Calculated properties

We ran r²SCAN+rVV10 on Bi2SrO6 (space group P-31m, #162) and found that its shear elastic modulus is 39 GPa and its modulus of elasticity is 101 GPa.
When GaZnAu2Ca (space group I-4m2, #119) is calculated with r2SCAN meta-GGA, the shear elastic modulus is 11.1 GPa, the modulus of elasticity is 31.7 GPa, the Poisson's coefficient ν is 0.43, the volumetric mass density is 9.36 g cm⁻³, the bulk modulus under hydrostatic loading is 75.6 GPa and the universal anisotropy is 8.7.
When LaY2Ni6 (space group P6/mmm) is calculated with r2SCAN meta-GGA, the shear elastic modulus is 35.6 GPa, the modulus of elasticity is 95.9 GPa, the Poisson's coefficient ν is 0.35, the volumetric mass density is 6.96 g cm⁻³, the bulk modulus under hydrostatic loading is 101 GPa and the universal anisotropy is 0.13.